First-principles data

Compound & Space group & Functional & Electron effective mass [m_e] \\
\hline
SrCaSeTe & R3m & DFT-PBEsol & 0.35 \\
monoclinic NaAlTeS & Cc, no. 9 & r2SCAN+rVV10 & 0.28 \\